Task: estimate the HSE06 result for Y2PtZn [P4/mmm].
Answer: cell volume (Z = 1) 87.66 Å³

Task: estimate the PBE result for NaLiSc₂Se₄ [#123].
Answer: cell volume V (8 atoms) 169.1 Å³

Q: What does r2SCAN+rVV10 give for K₃CeTb₂S₆ [#12]?
A: The volume of the conventional unit cell (Z = 2) is 634.1 Å³.

Task: estimate the HSE06+D3 result for Ge₃As₂O₉ [#176].
Answer: volume of the conventional unit cell 409.4 Å³ and number of atoms in the cell 28

Task: estimate the r2SCAN+D3(BJ) result for Al4Se4BrClI2 [P1].
Answer: unit cell volume 361.6 Å³ and number of formula units Z 1

Task: estimate the r2SCAN+rVV10 result for CsRbWMo2Tc3Sb3Se3 [P21/m].
Answer: cell volume V (Z = 2) 733.9 Å³ and volume per atom 26.21 Å³

Q: What does PBEsol give for LiCo2SbSe4 [I-42m]?
A: The conventional cell volume is 347.9 Å³, the number of formula units Z is 2 and the volume per atom is 21.74 Å³.

Q: What does r2SCAN give for HfGeSi₂O₈ [#156]?
A: The unit cell volume (Z = 1) is 246.1 Å³.

Q: What does r2SCAN+rVV10 give for Ge₂MoS₇ [#3]?
A: The unit cell volume (Z = 6) is 1373 Å³.

Task: estimate the HSE06 result for Zn₂GeSe₄ [#122].
Answer: unit-cell volume 674.3 Å³, number of formula units Z 4 and volume per atom 24.08 Å³

Q: What does r2SCAN+rVV10 give for CoNiAs [#62]?
A: The cell volume (12 atoms) is 142.3 Å³.

Task: estimate the MACE-MPA-0 (machine-learned potential) result for La₂MgSnO₆ [#123].
Answer: cell volume 130.3 Å³ and number of formula units Z 1

Task: estimate the PBEsol result for Ni₄CuAg₂ [#63].
Answer: volume of the unit cell (28 atoms) 345.6 Å³

Task: estimate the PBE result for ZnIn₂Se₄ [#82].
Answer: unit cell volume 397.4 Å³ and number of formula units Z 2

Q: What does LDA give for chalcopyrite MgSiAs₂?
A: The unit cell volume is 371.1 Å³ and the number of atoms in the cell is 16.

Task: estimate the vdW-DF-C09 result for 2H-GaP.
Answer: unit cell volume (Z = 2) 82.74 Å³